{"formula": "GaCo4LiO8", "sg": "F-43m", "case": "temperature: 300", "xc": "Boltzmann equation in the hybrid HSE06", "κl,avg (HSE06, T = 300 K) [W/m-K]": 80.9, "min. principal κL (300 K, BTE, HSE06) [W/m-K]": 80.95, "HSE06 Boltzmann-transport lattice thermal conductivity anisotropy (highest/lowest direction) at 300 K": 1.00, "mean ratio of phonon linewidth to phonon frequency at 300 K from the Boltzmann equation with HSE06 force constants [%]": 0.28, "wave-like tunneling fraction of κL at 300 K from the Boltzmann transport equation with HSE06 [%]": 0.56}